We ran DFT-r2SCAN on tetragonal Al₂Ni₃Mg (P4/mmm, tetragonal) and found that its wavelength (dip in reflectance) is 520 nm and its reflectance (dip in reflectance) is 42 %.

We ran DFT-r2SCAN on Ti2WPt (P4/mmm) and found that its wavelength (dip in reflectance) is 400 nm and its reflectance (dip in reflectance) is 45 %.

When LiPtBe4 (F-43m) is calculated with DFT-r2SCAN, the wavelength (dip in reflectance) is 610 nm and the reflectance (dip in reflectance) is 33 %.

When tetragonal Mo₂TaHf (P4/mmm, tetragonal) is calculated with DFT-r2SCAN, the wavelength (dip in reflectance) is 460 nm and the reflectance (dip in reflectance) is 44 %.

When rhombohedral ZnPd₄Ti₂Mg (R3̄m, rhombohedral) is calculated with DFT-r2SCAN, the wavelength (dip in reflectance) is 390 nm and the reflectance (dip in reflectance) is 39 %.

We ran DFT-r2SCAN on Mg3IrAg2 (Cmmm) and found that its wavelength (dip in reflectance) is 420 nm and its reflectance (dip in reflectance) is 56 %.

When tetragonal IrSrGeSi₂ (I4mm, tetragonal) is calculated with DFT-r2SCAN, the wavelength (dip in reflectance) is 440 nm and the reflectance (dip in reflectance) is 42 %.

We ran DFT-r2SCAN on SrScIn (P63/mmc) and found that its wavelength (dip in reflectance) is 480 nm and its reflectance (dip in reflectance) is 38 %.

When orthorhombic AlSc₃N (Cmmm, orthorhombic) is calculated with DFT-r2SCAN, the wavelength (dip in reflectance) is 720 nm and the reflectance (dip in reflectance) is 45 %.

When monoclinic Hg₂Rb₄O (C2/m, monoclinic) is calculated with DFT-r2SCAN, the wavelength (dip in reflectance) is 410 nm and the reflectance (dip in reflectance) is 7 %.

When monoclinic ordered Ba₀.₅Sr₀.₅Sb₂ (Pm, monoclinic) is calculated with r²SCAN+rVV10, the wavelength (dip in reflectance) is 610 nm and the reflectance (dip in reflectance) is 43 %.

We ran DFT-r2SCAN on hexagonal RhMgAs (P6̄2m, hexagonal) and found that its wavelength (dip in reflectance) is 410 nm and its reflectance (dip in reflectance) is 38 %.

We ran r²SCAN+rVV10 on tetragonal Ca₂SbAs₂ (P4/mbm, tetragonal) and found that its wavelength (dip in reflectance) is 630 nm and its reflectance (dip in reflectance) is 42 %.

We ran DFT-r2SCAN on rhombohedral Ga₂ZnMg₄ (R3̄m, rhombohedral) and found that its wavelength (dip in reflectance) is 440 nm and its reflectance (dip in reflectance) is 72 %.

We ran DFT-r2SCAN on tetragonal Fe₂LaGe₂ (I4/mmm, tetragonal) and found that its wavelength (dip in reflectance) is 480 nm and its reflectance (dip in reflectance) is 41 %.

When tetragonal CuNiSr₂N (P4/mmm, tetragonal) is calculated with DFT-r2SCAN, the wavelength (dip in reflectance) is 570 nm and the reflectance (dip in reflectance) is 44 %.

When tetragonal La₃O₄Te (P4/mmm, tetragonal) is calculated with DFT-r2SCAN, the wavelength (dip in reflectance) is 570 nm and the reflectance (dip in reflectance) is 5 %.

We ran DFT-r2SCAN on hexagonal SnGa₅Sr₃Ba₂ (P6̄m2, hexagonal) and found that its wavelength (dip in reflectance) is 440 nm and its reflectance (dip in reflectance) is 46 %.

When orthorhombic ZnNi₆Ti₅ (Immm, orthorhombic) is calculated with DFT-r2SCAN, the wavelength (dip in reflectance) is 630 nm and the reflectance (dip in reflectance) is 42 %.

We ran DFT-r2SCAN on YAgGa2 (Cmcm) and found that its wavelength (dip in reflectance) is 410 nm and its reflectance (dip in reflectance) is 49 %.

We ran DFT-r2SCAN on tetragonal Co₂Si₃P (P4̄m2, tetragonal) and found that its wavelength (dip in reflectance) is 660 nm and its reflectance (dip in reflectance) is 31 %.

When Zr4Cu3As8 (P-4m2) is calculated with DFT-r2SCAN, the wavelength (dip in reflectance) is 440 nm and the reflectance (dip in reflectance) is 48 %.

When rhombohedral In₄Ag₂PdBa (R3̄m, rhombohedral) is calculated with DFT-r2SCAN, the wavelength (dip in reflectance) is 720 nm and the reflectance (dip in reflectance) is 58 %.

We ran DFT-r2SCAN on orthorhombic Rh₅Hf₆Mg (Immm, orthorhombic) and found that its wavelength (dip in reflectance) is 450 nm and its reflectance (dip in reflectance) is 37 %.